HSE06 gives cubic ZnScIrPt [F4̄3m] a unit cell volume of 244.7 Å³, a number of formula units Z of 4 and a volume per atom of 15.29 Å³.
r²SCANh gives cubic Th₃Ni₃Sb₄ [I4̄3d] a unit cell volume (40 atoms) of 883.6 Å³ and a volume per atom of 22.09 Å³.
PBEsol predicts that rhombohedral PbSi₃C₄ [R3m] has a unit cell volume (hexagonal axes, 24 atoms) of 295.6 Å³.
r2SCAN gives MnFeAlB2 [Cmcm] a unit cell volume (Z = 4) of 184.0 Å³ and a volume per atom of 9.200 Å³.
MS-B86bl gives tetragonal ordered Hf₀.₅Zr₁.₅Pd [P4mm] a unit cell volume (6 atoms) of 118.6 Å³.
r2SCAN predicts that cubic FeCo₂Zn [Fm3̄m] has a unit cell volume of 182.2 Å³, a number of atoms in the cell of 16 and a volume per atom of 11.39 Å³.
r²SCAN+rVV10 gives phosphammite ((NH₄)₂HPO₄) a unit cell volume (Z = 4) of 516.5 Å³.
HSEsol gives orthorhombic KAlGe [Pnma] a unit cell volume of 269.9 Å³ and a number of atoms in the cell of 12.
MACE-MPA-0 (machine-learned potential) gives rhombohedral InGaO₃ [R3̄] a unit cell volume (hexagonal axes, 30 atoms) of 346.2 Å³.
r2SCAN gives rhombohedral Y₃S₂ [R3̄c] a unit cell volume (hexagonal axes, 30 atoms) of 738.9 Å³ and a volume per atom of 24.63 Å³.
r2SCAN gives monoclinic In₃Ga₂As₂Sb₃ [Cm] a unit cell volume of 597.9 Å³ and a number of formula units Z of 2.
r2SCAN predicts that monoclinic BaAg₂SnSe₄ [P2] has a unit cell volume of 439.7 Å³ and a number of formula units Z of 2.
SevenNet-l3i5 (machine-learned potential) gives δ-WN [P-6m2] a unit cell volume (Z = 1) of 20.79 Å³ and a volume per atom of 10.39 Å³.
PBEsol gives trigonal HfZr₃Sn₂As₂ [P3m1] a unit cell volume of 172.4 Å³, a number of formula units Z of 1 and a volume per atom of 21.55 Å³.
WC gives MgAl3Si8 [R-3m] a unit cell volume (hexagonal axes, 36 atoms) of 640.3 Å³.
r2SCAN gives hexagonal CaLaNi₂Sb₂ [P6₃/mmc] a unit cell volume of 279.6 Å³ and a number of formula units Z of 2.
SevenNet-l3i5 (machine-learned potential) gives tetragonal Ti₄AgZn [P4/mmm] a unit cell volume of 101.1 Å³ and a number of formula units Z of 1.
r2SCAN predicts that HfVTc [Imma] has a unit cell volume (12 atoms) of 196.6 Å³ and a volume per atom of 16.38 Å³.
r2SCAN gives cubic TiCu₄Ag [F4̄3m] a unit cell volume (24 atoms) of 315.8 Å³.
r2SCAN gives α-ThSi2-type LaGe₂ a unit cell volume of 289.3 Å³ and a number of atoms in the cell of 12.
PBEsol predicts that hexagonal NaAlNH [P6₃mc] has a unit cell volume of 90.71 Å³ and a number of formula units Z of 2.
PBE gives orthorhombic Pb₂ZrTiO₆ [Pmm2] a unit cell volume of 143.4 Å³ and a number of atoms in the cell of 10.
r²SCAN+rVV10 gives tetragonal RbNaTe [P4/nmm] a unit cell volume (Z = 2) of 219.7 Å³.
PBE gives tetragonal Pt₆GeSn [P4/mmm] a unit cell volume of 129.3 Å³ and a number of formula units Z of 1.
PET-MAD-S 1.6 (machine-learned potential) gives orthorhombic La₂InSi₂ [Immm] a unit cell volume of 251.6 Å³ and a number of atoms in the cell of 10.
HSE06 predicts that tetragonal La₃AuCu₂ [P4/mmm] has a unit cell volume (Z = 1) of 154.9 Å³.
rev-vdW-DF2 gives Sb2Ge2Se2S3 [P3m1] a unit cell volume (Z = 1) of 210.6 Å³.
r²SCAN+SOC predicts that Li2RbPS4 [I-42m] has a unit cell volume of 360.8 Å³, a number of atoms in the cell of 16 and a volume per atom of 22.55 Å³.
PBEsol predicts that monoclinic Ga₅AlSb₆ [Pm] has a unit cell volume of 344.4 Å³ and a number of formula units Z of 1.
PBE predicts that cubic Mg₃Cu₃As₄ [P4̄3m] has a unit cell volume (10 atoms) of 204.5 Å³.
r2SCAN gives monoclinic TlP₃O₉ [Cc] a unit cell volume (52 atoms) of 708.2 Å³.
r2SCAN predicts that cubic GeTe [Fm3̄m] has a unit cell volume of 213.5 Å³ and a number of atoms in the cell of 8.